First-principles data

Within r2SCAN + spin-orbit coupling, Cs₃K₂TlBr₆ (space group C2/m) is found to have a SOC-corrected r2SCAN band gap of 3.87 eV.
Within HSE06, Na2Ga2O2SSe (space group Pm) (+2% biaxial strain in the (001) plane, other dimensions held) is found to have a computed lowest direct bandgap of 3.517 eV.
In the lab, TiO2 (phase not stated) shows a bulk modulus of 215 GPa. TiO2 (space group Pmmn) was studied in r2SCAN+rVV10, where its bulk modulus K equals 87 GPa.
The (20-21) surface of TaMoCo6 (space group P-6m2) was studied in r2SCAN, where its E_surf equals 2.74 J/m^2.
Within r2SCAN+D3(BJ), C₆H₁₀Br₂N₂Pt (space group P2₁/c) (at 4 GPa) (remark: doubtful: the cell isn't fully relaxed) is found to have a direction-averaged hole mass mh (harmonic mean) of 2.068 m0.
HgPdRh2O6 (space group Cmmm) was studied in HSE06, where its maximum absolute local magnetic moment on Rh (atomic-sphere integration) equals 0.42 μ_B, its maximum absolute local magnetic moment on O (atomic-sphere integration) equals 0.22 μ_B and its maximum absolute local magnetic moment on Pd (atomic-sphere integration) equals 0.22 μ_B.
Within r2SCAN, for the best-conducting or the mean polarisation, Sr₂BiO₄ (space group Pbam) is found to have an interband onset energy (interband ε₂ = 1, best-conducting or average polarisation) of 2.27 eV and an energy ħω_pl of the lowest plasma resonance (highest-conductivity or mean polarisation) of 1.12 eV.
Within r2SCAN, Zr₃IrAl₃Si₂ (space group P6̄2m) is found to have a σ_abs/V for a small spherical nanoparticle in water at λ = 400–700 nm of 12 μm²/μm³ and a σ_abs/V for a small spherical nanoparticle in water at λ = 700–1350 nm of 4.8 μm²/μm³.
In₃Bi₂ (space group P3̄m1) was studied in HSE03, where its lowest optical phonon frequency at Γ (imaginary shown as negative) equals 37.39 cm-1.
Within r2SCAN, Mg₂Ir₂B (space group Immm) is found to have a density of states at the Fermi energy of 0.22 per eV per atom.
Within r2SCAN+rVV10, CsCoScTe₃ (space group Cmcm) is found to have a ΔHf of -1.01 eV atom⁻¹.
Sr4CaMg (space group P4/mmm) was studied in r2SCAN, where its cohesive energy equals 1.83 eV atom⁻¹ and its density ρ equals 2.40 g cm⁻³.
Rb2KNbO4 (space group I-42m) was studied in PBEsol, where its ΔHf equals -2.19 eV atom⁻¹.
Within HSE06, kyawthuite (BiSbO₄) is found to have a computed minimum direct band gap of 4.57 eV and a computed band gap in the presence of spin-orbit coupling of 4.14 eV.
Fe₅B₆ (space group Cmmm) was studied in r2SCAN, where its bulk modulus K equals 237 GPa.
Within r2SCAN, Ca3EuZr4O12 (space group Pm) is found to have an E above hull of 3 meV atom⁻¹, a cohesive energy of 6.85 eV atom⁻¹ and a density ρ of 5.25 g cm⁻³.